Simulation summary

Compound, Symmetry, Theory, Cell volume [Å³], Number of atoms in the cell, Volume per atom [Å³]
ZrMoN, #129, BLYP, 84.60, 6, 14.10